Simulation summary

CoNiCu in P3m1 by LDA -> unit-cell volume 30.94 Å³, number of formula units Z 1
rhombohedral La<sub>6</sub>WO<sub>12</sub> in R-3 by HSE06 -> unit-cell volume (hexagonal axes) 907.4 Å³, number of formula units Z 3
orthorhombic La<sub>3</sub>Ni<sub>2</sub>Ag<sub>2</sub>Si<sub>4</sub> in Immm by r²SCAN -> unit-cell volume 443.3 Å³, number of atoms in the cell 22
triclinic SnTeS<sub>4</sub> in P1 by rev-vdW-DF2 -> unit-cell volume (24 atoms) 575.0 Å³, volume per atom 23.96 Å³
cubic Ti<sub>2</sub>MoCu in Fm-3m by r²SCAN -> unit-cell volume 237.9 Å³, number of formula units Z 4, volume per atom 14.87 Å³
tetragonal Ba<sub>2</sub>TiSnO<sub>6</sub> in P4/mmm by AM05 -> unit-cell volume 133.2 Å³, number of atoms in the cell 10
orthorhombic Ba<sub>3</sub>Er<sub>2</sub>P<sub>4</sub>S<sub>16</sub> in Pbcn by LDA -> unit-cell volume 2292 Å³, number of atoms in the cell 100, volume per atom 22.92 Å³
tetragonal Ca<sub>5</sub>Mg<sub>4</sub>Y in P4/mmm by PET-OMat-S (machine-learned potential) -> unit-cell volume (Z = 1) 323.8 Å³
AgNbO4 in P1 by r²SCAN -> unit-cell volume (Z = 4) 307.2 Å³
monoclinic K<sub>2</sub>Cu(C<sub>2</sub>H<sub>3</sub>O<sub>2</sub>N<sub>3</sub>)<sub>2</sub>·4H<sub>2</sub>O in P2<sub>1</sub>/c by r²SCAN -> unit-cell volume 695.8 Å³, number of atoms in the cell 70
Ba2CuNbO6 in Fm-3m by r²SCAN -> unit-cell volume (Z = 4) 524.4 Å³
orthorhombic Ru<sub>3</sub>P<sub>4</sub> in Pmn2<sub>1</sub> by r2SCAN+rVV10 -> unit-cell volume 389.8 Å³, number of formula units Z 4